Calculated properties

Calculations on Au2TiF6 (space group P-31m) with r2SCAN (remark: doubtful) yield a hole effective mass (harmonic mean over directions) of 2.767 m_0.

Calculations on the (001) surface of Hf2Ta2HgSi (space group F222) with r2SCAN yield a specific surface energy of 2.13 J m⁻².

Calculations on Ba2Zn(BO3)2 (space group No. 166) with r2SCAN yield a computed lowest direct bandgap of 4.50 eV.

Calculations on a PdCoO$_2$(0001)/ferroelectric orthorhombic ZrO$_2$(210) stack with r2SCAN+rVV10 yield a minimum interfacial distance of 1.93 Å and an interface dipole Δ of 0.39 eV.

With BEEF-vdW, we obtain for orthorhombic Ga$_3$CuSc$_2$ (space group Pmm2) an electronic DOS in a window of about ±0.4 eV centered on the Fermi energy of 0.564 states/eV per atom.

Calculations on the (001) surface of Gd8Sn3O8 (space group C2/m) (ending in half a plane of Sn over O) with r2SCAN yield an electron work function of 3.12 eV.

Calculations on CaCu2AgAs2 (space group P-3m1) with r2SCAN yield a magnitude of the As quadrupole coupling constant of 23.3 MHz and a position of the highest-frequency peak in the arsenic NQR spectrum of 11.6 MHz.

With r2SCAN, we obtain for LaMo2Ge2C (space group P4/mmm) an electric field gradient V$_{zz}$ at C of 2.66 ×10²¹ V/m² and an EFG asymmetry (C) of 0.00.